First-principles data

compound & space group & method & remark & result \\
\hline
MgHfNi2 & Cmmm & r2SCAN & - & calculated band gap 0.00 eV \\
Ta3ZrO6 & R-3, rhombohedral & MACE-MPA-0 (machine-learned potential) & without LO-TO splitting & highest optical phonon frequency at Γ 680 1/cm \\